Computed values

Within band alignment (HSE06, as a correction to r2SCAN+rVV10), the (101) tetragonal CdCl₂ surface in No. 141 (against: Si) is found to have a CBO with respect to Si (HSE06) of -0.02 eV, a hole barrier Φh from Si at the HSE06 level of 3.31 eV and a HSE06 carrier barrier min(ΔEc, ΔEv) from Si of -0.02 eV.